Calculated properties

Within r²SCAN+rVV10, ThTeS (space group P213) is found to have a unit-cell volume of 376.2 Å³ and a number of atoms in the cell of 12.
K2MgZrSe3S (space group Pm) was studied in hybrid DFT (HSE06), where its conventional cell volume equals 203.6 Å³ and its number of formula units Z equals 1.
Within rMS-RPBEl, Ti3Ru (space group Pm-3n) is found to have a unit cell volume of 126.3 Å³ and a number of atoms in the cell of 8.
Within DFT (r2SCAN), RbBF4 (space group I41/amd) is found to have a unit cell volume of 355.7 Å³ and a number of atoms in the cell of 24.
Within r²SCAN+D3(BJ), C12H12N2Te2 (space group P-1) is found to have a unit-cell volume (Z = 1) of 315.9 Å³.
LuNbO4 (space group Pmc21) was studied in MACE-MPA-0 (machine-learned potential), where its unit cell volume equals 146.7 Å³, its number of formula units Z equals 2 and its volume per atom equals 12.22 Å³.
Within hybrid DFT (HSE06), Cu2Ti3Nb2O12 (space group P-1) is found to have a cell volume of 466.6 Å³ and a number of formula units Z of 2.
Within r²SCAN+rVV10, NaAg3Br4 (space group Pm-3m) is found to have a cell volume of 191.6 Å³ and a number of formula units Z of 1.
MnO2 (space group Fd-3m) was studied in DFT (r2SCAN) (remark: not the ground state), where its unit-cell volume equals 518.3 Å³ and its number of atoms in the cell equals 48.
Within DFT-PBEsol, SrMoWS6 (space group C2/c) is found to have a unit cell volume of 825.4 Å³ and a number of formula units Z of 4.
Within r²SCAN+U, Rb4Ni3PtF12 (space group P4/mmm) is found to have a unit cell volume of 287.0 Å³ and a number of atoms in the cell of 20.
In2SeBr4 (space group I4/mmm) was studied in LAK, where its conventional cell volume equals 518.9 Å³ and its number of atoms in the cell equals 14.